Calculated properties

Ti4NbRh5 (P4/mmm) by DFT (r2SCAN) -> cell volume V (Z = 1) 149.3 Å³
Ba7Mg intermetallic (Fm-3m, #225) by DFT (r2SCAN) -> cell volume V (32 atoms) 1905 Å³, volume per atom 59.53 Å³